Computed values

formula & space group & theory & result \\
\hline
BiMnS2Cl & Pnma & r2SCAN & elastic tensor component C44 30.9 GPa; elastic tensor component C55 26.0 GPa; elastic tensor component C66 24.2 GPa \\
triclinic ZnFeP2O7 & P-1 & r²SCAN+U & elastic tensor component C44 44.2 GPa; elastic tensor component C55 55.1 GPa; elastic tensor component C66 65.9 GPa; elastic tensor component C14 6.0 GPa; elastic tensor component C15 25.2 GPa; elastic tensor component C16 1.6 GPa \\
cubic ScTiCuZn & F-43m & r2SCAN & elastic tensor component C11 129 GPa; elastic tensor component C12 89.6 GPa; elastic tensor component C44 64.9 GPa \\
orthorhombic Y2OSe2 & Pnma & r2SCAN & elastic tensor component C11 111 GPa; elastic tensor component C12 37.5 GPa; elastic tensor component C13 46.7 GPa; elastic tensor component C22 151 GPa; elastic tensor component C23 45.4 GPa; elastic tensor component C33 149 GPa \\
monoclinic Nb2MoSe6 & C2/m & r²SCAN+rVV10 & elastic tensor component C46 17.8 GPa \\
YMg2Zn & F-43m & r2SCAN & elastic tensor component C11 79.0 GPa; elastic tensor component C12 38.1 GPa; elastic tensor component C44 45.4 GPa \\
tetragonal Ti2VAl & P4/mmm & r2SCAN & elastic tensor component C11 153 GPa; elastic tensor component C12 120 GPa; elastic tensor component C13 102 GPa; elastic tensor component C33 178 GPa; elastic tensor component C44 78.4 GPa; elastic tensor component C66 92.6 GPa \\
monoclinic Ta2Ru2SbAs & Pm & r2SCAN & elastic tensor component C11 307 GPa; elastic tensor component C12 143 GPa; elastic tensor component C13 143 GPa; elastic tensor component C22 302 GPa; elastic tensor component C23 149 GPa; elastic tensor component C33 301 GPa \\
La6SbAs3Se2 & C2/m & r²SCAN+rVV10 & elastic tensor component C44 57.4 GPa; elastic tensor component C55 57.9 GPa; elastic tensor component C66 42.4 GPa; elastic tensor component C15 -22.6 GPa; elastic tensor component C25 21.8 GPa; elastic tensor component C35 -0.1 GPa \\
Mg2InWO6 & P1 & r²SCAN+U & elastic tensor component C44 80.3 GPa; elastic tensor component C55 75.7 GPa; elastic tensor component C66 85.3 GPa; elastic tensor component C14 7.6 GPa; elastic tensor component C15 -7.4 GPa; elastic tensor component C16 7.2 GPa \\
triclinic Mg3In2Ga2 & P-1 & r2SCAN & elastic tensor component C11 80.1 GPa; elastic tensor component C12 28.2 GPa; elastic tensor component C13 31.6 GPa; elastic tensor component C22 61.0 GPa; elastic tensor component C23 42.5 GPa; elastic tensor component C33 84.1 GPa \\
orthorhombic Ca2SnSe3 & Immm & r²SCAN+rVV10 & elastic tensor component C44 21.3 GPa; elastic tensor component C55 55.0 GPa; elastic tensor component C66 21.4 GPa \\
monoclinic HfTi2Ni4As4 & Pm & r2SCAN & elastic tensor component C44 84.4 GPa; elastic tensor component C55 71.0 GPa; elastic tensor component C66 76.8 GPa; elastic tensor component C15 4.4 GPa; elastic tensor component C25 2.8 GPa; elastic tensor component C35 8.1 GPa \\
VMo3 & Fm-3m & r2SCAN & elastic tensor component C11 464 GPa; elastic tensor component C12 155 GPa; elastic tensor component C44 86.2 GPa \\
monoclinic CuSe2O5 & C2/c & r²SCAN+rVV10 & elastic tensor component C46 -3.2 GPa \\
hexagonal Sc2Mn12Si7 & P-6 & r2SCAN & elastic tensor component C11 187 GPa; elastic tensor component C12 32.2 GPa; elastic tensor component C13 63.7 GPa; elastic tensor component C33 108 GPa; elastic tensor component C44 92.5 GPa \\
SrGe2O5 & P-1 & r2SCAN & elastic tensor component C45 27.3 GPa; elastic tensor component C46 7.7 GPa; elastic tensor component C56 11.2 GPa \\
orthorhombic Sr2ZnBiSb & Cmc2_1 & r²SCAN+rVV10 and r²SCAN & elastic tensor component C44 15.8 GPa; elastic tensor component C55 27.7 GPa; elastic tensor component C66 33.3 GPa \\
triclinic Sr3Al3N5 & P-1 & r2SCAN & elastic tensor component C45 2.4 GPa; elastic tensor component C46 -19.9 GPa; elastic tensor component C56 -11.5 GPa \\
monoclinic Cr2HfS4 & C2/m & r2SCAN & elastic tensor component C44 18.2 GPa; elastic tensor component C55 50.7 GPa; elastic tensor component C66 49.5 GPa; elastic tensor component C15 0.0 GPa; elastic tensor component C25 -0.5 GPa; elastic tensor component C35 19.9 GPa \\
monoclinic Sc6PTe3S2 & C2/m & r2SCAN & elastic tensor component C11 147 GPa; elastic tensor component C12 42.6 GPa; elastic tensor component C13 53.9 GPa; elastic tensor component C22 148 GPa; elastic tensor component C23 54.7 GPa; elastic tensor component C33 148 GPa \\
RbCdAuS2 & Pcca & r²SCAN+rVV10 & elastic tensor component C44 8.4 GPa; elastic tensor component C55 8.9 GPa; elastic tensor component C66 18.0 GPa \\
tetragonal ScZn2In & P4/mmm & r2SCAN & elastic tensor component C11 130 GPa; elastic tensor component C12 53.6 GPa; elastic tensor component C13 59.0 GPa; elastic tensor component C33 115 GPa; elastic tensor component C44 57.4 GPa; elastic tensor component C66 62.4 GPa \\
monoclinic La6C2NS3 & C2/m & r2SCAN & elastic tensor component C11 155 GPa; elastic tensor component C12 62.0 GPa; elastic tensor component C13 63.7 GPa; elastic tensor component C22 155 GPa; elastic tensor component C23 64.1 GPa; elastic tensor component C33 161 GPa \\